Crystal	Symmetry	Case	Theory	Remark	Result
Rb3Ba2US6	#12	-	r²SCAN+rVV10 shifted to the HSE06 gap	-	refractive index at long wavelengths 2.03; electronic permittivity 4.13; refractive index at 589 nm 2.12; birefringence at long wavelengths 0.061; birefringence at 589 nm 0.075; Abbe number 15
ScMn2Al4	#139	lattice parameters set to ScMn2Ga4 values	r2SCAN	-	density of states within about 0.2 eV of the Fermi level 0.459 states/eV per atom; spin polarisation near the Fermi level -27.53 %; shear modulus (Hill average) 72.53 GPa; Young's modulus (Hill average) 170.7 GPa; elastic constant C11 183.3 GPa; elastic constant C12 75.13 GPa
MgCd5S4Se2	#8	-	LAK	doubtful: it includes the strain energy of another functional's geometry	energy of formation -1.01 eV per atom
CaYAg4	#65	-	r2SCAN	-	nearest neighbours (Ag–Ag) 2.99 Å; nearest neighbours (Ca–Ag) 3.05 Å; nearest neighbours (Y–Ag) 3.05 Å
Ag2NiNpO6	#148	-	HSE06	-	sizes of the largest moments within atomic spheres (Ni) 1.62 μB; sizes of the largest moments within atomic spheres (Np) 0.34 μB; sizes of the largest moments within atomic spheres (Ag) 0.15 μB; sizes of the largest moments within atomic spheres (O) 0.14 μB
SrAg2Au	#63	-	r2SCAN	-	mean Bader basin volume (Sr) 19.0 Å³; mean Bader basin volume (Ag) 23.5 Å³; mean Bader basin volume (Au) 26.3 Å³
Sc3MgIn4	#139	-	r2SCAN	metallic, and in good metals electrons carry most of the heat	bulk over shear modulus 1.55; longitudinal sound speed 4.65 km/s; transverse sound speed 2.74 km/s; mean sound speed 3.03 km/s; Debye temperature 322 K; minimum lattice thermal conductivity 0.71 W/(m K)
AlSiTaO6	#102	-	G0W0+BSE	-	binding energy of the lowest direct exciton 0.682 eV; refractive index at 589 nm with excitons 2.026
TlSO3Cl	#166	-	r2SCAN	-	energy above hull 0.0 meV/atom; cohesive energy 3.69 eV/atom; density 4.71 g/cm³; formation energy with spin-orbit coupling -1.178 eV/atom
LaCuGaAl2	#44	-	r2SCAN	-	width of hyperbolic range 0.00 eV; mean interband ε2 from 800 to 2500 nm 36
Ag8Pb	#139	-	SOGGA11	-	volume 19.7 Å³ per atom
ScRhAu2	#123	neutral gold on the scandium site, supercell size: 32 atoms, reference: pure elements	r2SCAN	-	defect formation energy 3.17 eV
Ac2Be2O5(111)	#15	-	r2SCAN	-	surface energy 1.04 J/m²
ordered MnSe1.5S0.5	#6	T = 600 K	r²SCAN+rVV10	metallic, and in good metals electrons carry most of the heat; the lattice part leaves out scattering by electrons, so may be too high	lattice thermal conductivity 7.3 W/(m K); isotopically pure lattice thermal conductivity 7.4 W/(m K); lattice thermal conductivity in 100 nm grains 5.5 W/(m K); lattice thermal diffusivity 3.6 mm²/s; isochoric heat capacity 2.01 MJ/(m³ K); heat capacity weighted anharmonic linewidth percent of frequency 1.3
Li8ThO6	R-3	-	HSE06	-	calculated least direct gap 6.34 eV; calculated band gap with spin-orbit coupling 5.87 eV; calculated least direct gap with spin-orbit coupling 6.20 eV
EuAsO2Br	#11	-	r2SCAN	-	site moments (Eu) 6.72 μB